DFT results

## Mg6TeSe5 in No. 12
r2SCAN results
bulk modulus: 62 GPa

## TaGaPtTe5 in No. 164
r2SCAN+rVV10 results
remark: the magnetic order is undecided
largest atomic moment: 0.43 μB
magnetisation: 0.03 T
size of the spin polarisation at Fermi level: 10 %
lead of parallel spins over the best other order: 3 meV per magnetic atom

## a-W–P–N (67 at.% W, 5 at.% P and 28 at.% N)
r2SCAN results
remark: a learned potential made the glass; this method failed its lab check
total thermal conductivity (600 K): 7.72 W/(m K)

## BiAuMg2 in No. 123
HSE06 results
calculated band gap: 0.00 eV